Computed values

r2SCAN+U+rVV10 run on Fe3Br8 (C2/m) finished: cell volume = 653.8 Å³, number of formula units Z = 2
PBEsol run on RuCuGaAl (F4̄3m, no. 216) finished: cell volume (Z = 4) = 209.9 Å³
PBE run on Sc₈Zr₃Fe₄ (Fm3̄m, no. 225) finished: cell volume = 2292 Å³, number of atoms in the cell = 120
r2SCAN run on Ce₂PaNp₃P₆ (C2/m, no. 12) finished: cell volume = 582.7 Å³, number of atoms in the cell = 24
PBEsol run on VCo₃Pd₂ (C2/m, no. 12) (remark: doubtful) finished: cell volume = 145.2 Å³, number of formula units Z = 2, volume per atom = 12.10 Å³
GAM run on ordered Cd₀.₆Zn₀.₄Te (Cm, no. 8) finished: cell volume (20 atoms) = 711.2 Å³, volume per atom = 35.56 Å³
LDA run on FeCo2Pt (Fm-3m) finished: cell volume = 187.8 Å³, number of atoms in the cell = 16, volume per atom = 11.74 Å³
r2SCAN+rVV10 run on orthorhombic SnSe (Pnma, no. 62) finished: cell volume (Z = 4) = 217.4 Å³